Calculated properties

SnInAgS$_4$ in Imma by DFT (r2SCAN) => hole Fröhlich polaron binding energy 38 meV, Fröhlich binding energy for electrons 16 meV
hexagonal perovskite Ta$_4$Ba$_5$O$_{15}$ by DFT (r2SCAN) => hole Fröhlich polaron binding energy 298 meV, Fröhlich binding energy for electrons 213 meV